DFT results

Crystal  Space group  System  Method  Remark  Result
monoclinic Cs<sub>3</sub>AgCu<sub>2</sub>Cl<sub>8</sub>  C2/m  -  r²SCAN+U+rVV10  -  computed band-gap energy 0.12 eV
Ge<sub>33.33</sub>O<sub>66.67</sub> glass  -  Zr-for-Ge substitution, arithmetic mean over sites  HSE06  this method missed its lab check; a learned potential made the glass  vertical charge transition level above the VBM, charge +1 to 0 2.33 eV; vertical trap depth below the conduction band edge for q = +1 → 0 2.89 eV